We ran r2SCAN on Zn2TeS (space group P-4m2, tetragonal) and found that its max. thickness-shear k² is 0.0 %, its maximum effective transverse piezoelectric coefficient e_31,f is 0.05 C/m2 and its maximum harvesting FOM (e_31,f)²/(ε_0ε_r) is 0.03 GPa.

We ran r2SCAN on half-Heusler TaIrGe and found that its max. thickness-shear k² is 0.0 %, its maximum effective transverse piezoelectric coefficient e_31,f is 0.01 C/m2 and its maximum harvesting FOM (e_31,f)²/(ε_0ε_r) is 0 GPa.

We ran r2SCAN on LiZnPO4 (space group Pna21) and found that its max. thickness-shear k² is 1.3 %, its maximum effective transverse piezoelectric coefficient e_31,f is 0.15 C/m2 and its maximum harvesting FOM (e_31,f)²/(ε_0ε_r) is 0.42 GPa.

We ran r2SCAN and HSE06 on Ca11Mn2N10 (space group Cm, monoclinic) and found that its max. thickness-shear k² is 28.0 %, its maximum effective transverse piezoelectric coefficient e_31,f is 1.82 C/m2 and its maximum harvesting FOM (e_31,f)²/(ε_0ε_r) is 12.0 GPa.

When La3AuSiS7 (space group P63) is calculated with r2SCAN, the max. thickness-shear k² is 2.4 %, the maximum effective transverse piezoelectric coefficient e_31,f is 0.53 C/m2 and the maximum harvesting FOM (e_31,f)²/(ε_0ε_r) is 2.0 GPa.

We ran r2SCAN+U and HSE06 on CaLaFeTiO6 (space group Pc, monoclinic) and found that its max. thickness-shear k² is 0.5 %, its maximum effective transverse piezoelectric coefficient e_31,f is 0.74 C/m2 and its maximum harvesting FOM (e_31,f)²/(ε_0ε_r) is 1.4 GPa.

We ran r2SCAN+U and PBEsol+U on Sr2YCu2MnO7 (space group Ima2) and found that its max. thickness-shear k² is 0.4 %, its maximum effective transverse piezoelectric coefficient e_31,f is 0.41 C/m2 and its maximum harvesting FOM (e_31,f)²/(ε_0ε_r) is 0.97 GPa.

We ran r2SCAN+rVV10 and HSE06 on C13H14Cl2CoN2 (space group Imm2, orthorhombic) and found that its max. thickness-shear k² is 2.8 %, its maximum effective transverse piezoelectric coefficient e_31,f is 0.07 C/m2 and its maximum harvesting FOM (e_31,f)²/(ε_0ε_r) is 0.13 GPa.